Calculated properties

Cl on O's site next to Y on Al's site in alpha-Al2O3 [R-3c] was studied in HSE06 (remark: the host may rearrange around Cl_O–Y_Al(-1); shallow levels aren't counted), where its lowest stable charge equals -1 e.
Within PBEsol+SOC, Ca<sub>4</sub>PtZn<sub>3</sub> [#25] is found to have a plasma energy (a) of 3.7 eV, a plasma energy (b) of 4.6 eV and a plasma energy (c) of 2.7 eV.
Within r2SCAN+U, NiCo<sub>3</sub>F<sub>8</sub> [#1] is found to have a largest spin moment within a sphere of 2.58 μB.
Within r2SCAN, Cs<sub>3</sub>Pb<sub>2</sub>PaO<sub>6</sub> [#164] is found to have a hole mass (in the ab plane) of 2.1 m_e and a hole mass (along c) of 1.7 m_e.
Within r2SCAN, NbO<sub>2</sub>F [#74] is found to have a net moment of 0.00 μB/atom.
Within r2SCAN, La<sub>2</sub>YRhPd<sub>2</sub>Sn<sub>3</sub> [#38] is found to have a plasma frequency of 2.78 eV, a rms Fermi velocity of 4.38 ×10⁵ m/s, a resistivity times mean free path of 28.9 ×10⁻¹⁶ Ω m², a lowest plasma frequency of 2.38 eV, a highest plasma frequency of 3.33 eV and a resistivity times mean free path along best axis of 19.8 ×10⁻¹⁶ Ω m².
Within r2SCAN, CoPt<sub>2</sub>Al<sub>4</sub> [#166] is found to have a states at the Fermi level per eV per atom of its element (Co 3d) of 0.35, a states at the Fermi level per eV per atom of its element (Pt 5d) of 0.085 and a states at the Fermi level per eV per atom of its element (Al 3p) of 0.13.
Na<sub>4</sub>Ga<sub>3</sub>Si<sub>3</sub>O<sub>12</sub>Cl [#218] was studied in r2SCAN, where its quadrupole coupling size (Ga) equals 4.63 MHz, its highest NQR line (Ga) equals 2.31 MHz, its field gradient Vzz (Si) equals 0.28 ×10²¹ V/m², its field gradient's asymmetry (Si) equals 0.00, its field gradient Vzz (O) equals 7.72 ×10²¹ V/m² and its field gradient's asymmetry (O) equals 0.44.
Mn<sub>5</sub>Fe<sub>2</sub> [#15] was studied in PBEsol, where its lattice constant a equals 10.75 Å, its lattice constant b equals 4.237 Å, its lattice constant c equals 6.264 Å, its density equals 9.025 g/cm³, its mean distance to the nearest neighbour equals 2.375 Å and its β of the conventional cell equals 94.53 °.
Within r2SCAN+rVV10, YF<sub>3</sub>(010)/Te(10-10) is found to have a work of separation of 0.22 J/m², a shortest distance across of 3.08 Å and an interface dipole of 0.03 eV.
IrSnP [#14] was studied in r2SCAN, where its permittivity at 633 nm (ε1) equals 3.6 and its permittivity at 633 nm (ε2) equals 9.1.
Within SevenNet-l3i5 (machine-learned potential), LaTlSe<sub>2</sub> [#166] is found to have a volume of 32.8 Å³/atom.